Computed values

| formula | space group | method | result |
|---|---|---|---|
| ScVPt<sub>6</sub> | Fm-3m | DFT-r2SCAN | conventional cell volume (Z = 4) 488.0 Å³ |
| Co<sub>3</sub>Mn<sub>4</sub>O<sub>6</sub>F<sub>6</sub> | I-43m | PBE+U | volume of the conventional unit cell (38 atoms) 534.3 Å³ |
| SrCaHf<sub>2</sub>O<sub>6</sub> | Amm2 | DFT-PBE | unit cell volume 263.9 Å³; number of formula units Z 2 |
| aluminum | - | DFT-PBEsol | unit cell volume (4 atoms) 64.61 Å³ |